Calculated properties

compound  space group  case  method  result
ZnSn2F6  P21/c  at 300 K  DFT-r2SCAN  a-axis lattice thermal conductivity 1.2 W m-1 K-1; lattice thermal conductivity along the b axis 0.69 W m-1 K-1; lattice thermal conductivity κl in the c direction 0.71 W m-1 K-1
Cu5Si  R32  on the lattice of Cu5Ge  DFT-r2SCAN  lowest ω_opt(Γ) (< 0 if imaginary) 95.88 cm⁻¹